DFT results

compound  functional  remark  result
a-As7Sb9Se84  r2SCAN+rVV10  a learned potential made the glass; this method failed its lab check; its conductivities tend to be low  κAF(100 K) 0.125 W/(m K); κAF(150 K) 0.131 W/(m K); κAF(200 K) 0.133 W/(m K); κAF(250 K) 0.134 W/(m K); κAF(400 K) 0.135 W/(m K); κAF(500 K) 0.136 W/(m K)
a-La0.81Al0.19O1.5  r2SCAN+rVV10  a learned potential made the glass; this method failed its lab check; its conductivities tend to be low  κAF(600 K) 0.800 W/(m K)
a-Si0.36N0.35C0.29 (density 2.756 g/cm³)  r2SCAN+rVV10  a learned potential made the glass; this method failed its lab check; its conductivities tend to be low  κAF(600 K) 1.63 W/(m K)
a-Ga0.3In0.29Sn0.29Zn0.12O1.585  r2SCAN+rVV10  a learned potential made the glass; this method failed its lab check; its conductivities tend to be low  κAF(100 K) 0.457 W/(m K); κAF(150 K) 0.605 W/(m K); κAF(200 K) 0.707 W/(m K); κAF(250 K) 0.777 W/(m K); κAF(400 K) 0.885 W/(m K); κAF(500 K) 0.918 W/(m K)
a-In6Sb13Se81  r2SCAN+rVV10  a learned potential made the glass; this method failed its lab check; its conductivities tend to be low  κAF(600 K) 0.141 W/(m K)
a-Hf0.57Nb0.23Ti0.2O2.115  r2SCAN+rVV10  a learned potential made the glass; this method failed its lab check; its conductivities tend to be low  κAF(600 K) 1.01 W/(m K)
a-In0.49Sn0.39Si0.12O1.755  r2SCAN+rVV10  a learned potential made the glass; this method failed its lab check; its conductivities tend to be low  κAF(100 K) 0.415 W/(m K); κAF(150 K) 0.545 W/(m K); κAF(200 K) 0.632 W/(m K); κAF(250 K) 0.693 W/(m K); κAF(400 K) 0.786 W/(m K); κAF(500 K) 0.814 W/(m K)
a-As5Se95  r2SCAN+rVV10  a learned potential made the glass; this method failed its lab check; its conductivities tend to be low  κAF(100 K) 0.124 W/(m K); κAF(150 K) 0.130 W/(m K); κAF(200 K) 0.132 W/(m K); κAF(250 K) 0.133 W/(m K); κAF(400 K) 0.135 W/(m K); κAF(500 K) 0.135 W/(m K)
a-SiZrAlOxNy (Si:Zr:Al = 54:25:21, O:N = 49:51)  r2SCAN+rVV10  a learned potential made the glass; this method failed its lab check; its conductivities tend to be low  κAF(600 K) 1.22 W/(m K)
amorphous Si67La33 oxynitride with 55% N  r2SCAN+rVV10  a learned potential made the glass; this method failed its lab check; its conductivities tend to be low  κAF(600 K) 0.899 W/(m K)
a-Se  r2SCAN+rVV10  a learned potential made the glass; this method failed its lab check; its conductivities tend to be low  κAF(100 K) 0.123 W/(m K); κAF(150 K) 0.128 W/(m K); κAF(200 K) 0.130 W/(m K); κAF(250 K) 0.132 W/(m K); κAF(400 K) 0.133 W/(m K); κAF(500 K) 0.133 W/(m K)
a-C–H (86 at.% C and 14 at.% H, density 2.165 g/cm³)  r2SCAN+rVV10  a learned potential made the glass; this method failed its lab check; its conductivities tend to be low  κAF(600 K) 2.38 W/(m K)
a-As21Ge40Te39  r2SCAN+rVV10  a learned potential made the glass; this method failed its lab check; its conductivities tend to be low  κAF(600 K) 0.168 W/(m K)
amorphous In92Zn8 oxide  r2SCAN+rVV10  a learned potential made the glass; this method failed its lab check; its conductivities tend to be low  κAF(100 K) 0.450 W/(m K); κAF(150 K) 0.587 W/(m K); κAF(200 K) 0.682 W/(m K); κAF(250 K) 0.746 W/(m K); κAF(400 K) 0.841 W/(m K); κAF(500 K) 0.868 W/(m K)
a-LaZrOxNy (La:Zr = 60:40, O:N = 95:5)  r2SCAN+rVV10  a learned potential made the glass; this method failed its lab check; its conductivities tend to be low  κAF(600 K) 0.856 W/(m K)
a-Ge11Sb25Se64  r2SCAN+rVV10  a learned potential made the glass; this method failed its lab check; its conductivities tend to be low  κAF(600 K) 0.153 W/(m K)
a-Zn0.34In0.3Zr0.25Ga0.11O1.455  r2SCAN+rVV10  a learned potential made the glass; this method failed its lab check; its conductivities tend to be low  κAF(100 K) 0.467 W/(m K); κAF(150 K) 0.623 W/(m K); κAF(200 K) 0.730 W/(m K); κAF(250 K) 0.803 W/(m K); κAF(400 K) 0.913 W/(m K); κAF(500 K) 0.946 W/(m K)
amorphous Ge15S85  r2SCAN+rVV10  a learned potential made the glass; this method failed its lab check; its conductivities tend to be low  κAF(100 K) 0.137 W/(m K); κAF(150 K) 0.150 W/(m K); κAF(200 K) 0.156 W/(m K); κAF(250 K) 0.159 W/(m K); κAF(400 K) 0.163 W/(m K); κAF(500 K) 0.165 W/(m K)
a-As29Ga18S53  r2SCAN+rVV10  a learned potential made the glass; this method failed its lab check; its conductivities tend to be low  κAF(600 K) 0.232 W/(m K)
a-B–H (73 at.% B and 27 at.% H, density 2.136 g/cm³)  r2SCAN+rVV10  a learned potential made the glass; the glass is under strong stress; the alloy has partly unmixed; this method failed its lab check; its conductivities tend to be low  κAF(600 K) 1.51 W/(m K)
a-Si0.58Sr0.35Ba0.07O1.58  r2SCAN+rVV10  a learned potential made the glass; this method failed its lab check; its conductivities tend to be low  κAF(100 K) 0.347 W/(m K); κAF(150 K) 0.433 W/(m K); κAF(200 K) 0.489 W/(m K); κAF(250 K) 0.529 W/(m K); κAF(400 K) 0.603 W/(m K); κAF(500 K) 0.630 W/(m K)
amorphous Si62Ca38 oxynitride with 22% N  r2SCAN+rVV10  a learned potential made the glass; this method failed its lab check; its conductivities tend to be low  κAF(100 K) 0.454 W/(m K); κAF(150 K) 0.625 W/(m K); κAF(200 K) 0.738 W/(m K); κAF(250 K) 0.815 W/(m K); κAF(400 K) 0.947 W/(m K); κAF(500 K) 0.992 W/(m K)
a-Sn0.56Mg0.23Zn0.16W0.05O1.66  r2SCAN+rVV10  a learned potential made the glass; this method failed its lab check; its conductivities tend to be low  κAF(600 K) 0.906 W/(m K)
a-Hf0.42Al0.25La0.21Zr0.12O1.77  r2SCAN+rVV10  a learned potential made the glass; this method failed its lab check; its conductivities tend to be low  κAF(100 K) 0.381 W/(m K); κAF(150 K) 0.536 W/(m K); κAF(200 K) 0.654 W/(m K); κAF(250 K) 0.740 W/(m K); κAF(400 K) 0.880 W/(m K); κAF(500 K) 0.923 W/(m K)
amorphous As50Ge20Se30  r2SCAN+rVV10  a learned potential made the glass; this method failed its lab check; its conductivities tend to be low  κAF(600 K) 0.172 W/(m K)
a-N0.36C0.35Si0.29 (density 2.783 g/cm³)  r2SCAN+rVV10  a learned potential made the glass; this method failed its lab check; its conductivities tend to be low  κAF(100 K) 0.475 W/(m K); κAF(150 K) 0.785 W/(m K); κAF(200 K) 1.03 W/(m K); κAF(250 K) 1.21 W/(m K); κAF(400 K) 1.51 W/(m K); κAF(500 K) 1.61 W/(m K)
a-Si0.47Hf0.32Y0.21O1.895  r2SCAN+rVV10  a learned potential made the glass; this method failed its lab check; its conductivities tend to be low  κAF(600 K) 0.786 W/(m K)
amorphous Ge16Se50Te34  r2SCAN+rVV10  a learned potential made the glass; this method failed its lab check; its conductivities tend to be low  κAF(600 K) 0.130 W/(m K)
a-Si0.1Te0.9O2  r2SCAN+rVV10  a learned potential made the glass; this method failed its lab check; its conductivities tend to be low  κAF(600 K) 0.603 W/(m K)
amorphous Ti33Pb28Nb20Si19 oxide  r2SCAN+rVV10  a learned potential made the glass; the cells have voids; this method failed its lab check; its conductivities tend to be low  κAF(100 K) 0.321 W/(m K); κAF(150 K) 0.440 W/(m K); κAF(200 K) 0.526 W/(m K); κAF(250 K) 0.588 W/(m K); κAF(400 K) 0.695 W/(m K); κAF(500 K) 0.730 W/(m K)
a-Ge14Se50Te36  r2SCAN+rVV10  a learned potential made the glass; this method failed its lab check; its conductivities tend to be low  κAF(600 K) 0.128 W/(m K)
a-Ge32Sb34Te34  r2SCAN+rVV10  a learned potential made the glass; this method failed its lab check; its conductivities tend to be low  κAF(600 K) 0.159 W/(m K)